Simulation summary

When In3AlS6 [R3, rhombohedral] is calculated with PBEsol+D3, the unit cell volume (hexagonal axes, 30 atoms) is 607.2 Å³.

When Sn5Se6 [C2/m, monoclinic] is calculated with r²SCAN+rVV10, the volume of the unit cell is 594.9 Å³, the number of formula units Z is 2 and the volume per atom is 27.04 Å³.

We ran DFT-PBEsol on Mg2RuCd [Imm2, orthorhombic] and found that its unit cell volume (Z = 2) is 135.4 Å³.

We ran DFT-PBE on rock-salt indium nitride [Fm-3m, cubic] and found that its unit cell volume is 104.4 Å³, its number of formula units Z is 4 and its volume per atom is 13.05 Å³.

We ran DFT-PBE on Sc7InN8 [C2/m, monoclinic] and found that its conventional cell volume is 373.6 Å³ and its number of formula units Z is 2.

When Ge2Te3 [C2/m] is calculated with r²SCAN+D4, the conventional cell volume is 724.6 Å³, the number of atoms in the cell is 20 and the volume per atom is 36.23 Å³.

When Rb3Nd2AcS6 [C2/m, monoclinic] is calculated with r²SCAN+rVV10, the unit-cell volume is 724.3 Å³ and the number of formula units Z is 2.

We ran r²SCAN+rVV10 on strontium cyanamide (SrCN2) [Pnnm, orthorhombic] and found that its conventional cell volume (Z = 6) is 398.2 Å³.

We ran DFT (r2SCAN) on Sc2TiTe4 [Cmmm, orthorhombic] and found that its cell volume V is 392.0 Å³, its number of formula units Z is 2 and its volume per atom is 28.00 Å³.

We ran DFT (r2SCAN) on Ag2Te2O7 [Imma, orthorhombic] and found that its volume of the conventional unit cell is 563.9 Å³, its number of atoms in the cell is 44 and its volume per atom is 12.82 Å³.

We ran DFT-PBE on PdZnAl [F-43m, cubic] and found that its cell volume (Z = 4) is 210.2 Å³ and its volume per atom is 17.52 Å³.

When CuZn2AlS4 [I-4, tetragonal] is calculated with hybrid DFT (HSE06), the volume of the unit cell is 308.8 Å³, the number of formula units Z is 2 and the volume per atom is 19.30 Å³.

When AgZnBi [C2/m, monoclinic] is calculated with hybrid DFT (HSE06), the unit cell volume is 275.2 Å³ and the number of formula units Z is 4.

We ran PBE+U on cubic perovskite PbSnO3 [Pm-3m] and found that its conventional cell volume is 70.25 Å³ and its number of atoms in the cell is 5.

When Sc3O [P-3m1, trigonal] is calculated with DFT (r2SCAN), the cell volume V is 303.0 Å³ and the number of atoms in the cell is 16.

When Rh2GaB2 [I4/mmm] is calculated with r²SCAN-L, the conventional cell volume is 112.2 Å³ and the number of formula units Z is 2.